DFT results

According to DD-r2SCANH+SOC, MgCd2WO6 (space group R3, #146) (shear strain of +3% between the [0001] and [11-20] directions) has a theoretical direct band gap of 4.763 eV.